Calculated properties

Compound; Symmetry; Theory; Remark; Total magnetic moment [μB/formula unit]
SnCsSb; Pnma, No. 62; r2SCAN+rVV10; -; 0.00
MgSc4Si2; P4/nmm, No. 129; r²SCAN; -; 0.00
Rh2PtO4; P2/m, No. 10; r2SCAN+rVV10; -; 0.00
Re5OsC2; P-6m2; r²SCAN; -; 0.00
orthorhombic ZnSiN2; -; r2SCAN+rVV10; -; 0.00
Sn6CrGe6Te13; P1, No. 1; r²SCAN; -; 0.00
OsRb2Cl3Br3; Fmm2, No. 42; PBEsol; another spin order may be lower; 2.00
CoFe; Amm2, No. 38; HSE06; doubtful: it relaxed to a cell whose proportions differ from the given one's by over 8%; 5.06
ScNp2O6; Immm; r²SCAN; -; 5.00
RuNaK2O4; P2/c, No. 13; r²SCAN; -; 0.00
CrSr2BaF8; P-1, No. 2; r2SCAN+rVV10; -; 4.00
Al16Rh7Zr6; Fm-3m, No. 225; r²SCAN; the magnetic order is undecided; 2.44
FeBeB; Cmcm; r²SCAN; -; 0.00
SrFeSO2; P4/mmm; r²SCAN; another spin order may be lower; 3.77
Co4OF6; Ccce, No. 68; PBE+U; -; 0.00
Rh2Mn3O8; Cmce, No. 64; r²SCAN; another spin order may be lower; 11.00